[HSE] Mo2Te3Se (Pm, monoclinic): computed VBM–CBM gap = 1.22 eV
[vdW-DF2] BiCuOSe (P4/nmm): computed VBM–CBM gap = 0.00 eV; vs observed: band gap = 0.8 eV (ZrCuSiAs type)
[HSE] chlorapatite (Ca5(PO4)3Cl) (P63/m, hexagonal): computed VBM–CBM gap = 7.17 eV
[r²SCAN] Pr2O2Se (P-3m1, trigonal) (remark: 4f levels left out): computed VBM–CBM gap = 2.53 eV